[r2SCAN+U] Sr2CrRuO6 (Cmc21): maximum local moment m_max = 2.17 Bohr magnetons, saturation magnetization = 0.00 T, energy gain of the FM state over the most stable alternative spin configuration = -271 meV per magnetic atom
[PET-OMAD-S+D3(BJ) (machine-learned potential)] ZnO, uniaxial strain ∥ [0001]: -1%: total energy per atom referenced to zero strain = 0.540 meV/atom, longitudinal stress in uniaxial tension (+) or compression (−) = -1.450 GPa